Mg2Ga in Cmcm by DFT (r2SCAN) => colour CIELAB (L*) 93, colour CIELAB (a*) 0.00, colour CIELAB (b*) -1, colour CIELAB (C*) 1
SrCuH3 in Cmc21, at 2.5 GPa by mBEEF => volume 12.0 Å³/atom